| crystal | space group | method | result |
|---|---|---|---|
| TaPtSe4 (tantalum platinum selenide) | No. 15 | PBE+D3(BJ) | unit cell volume (24 atoms) 511.9 Å³ |
| ReGaGe (rhenium gallium germanide) | No. 129 | r2SCAN | unit cell volume (Z = 2) 86.64 Å³; volume per atom 14.44 Å³ |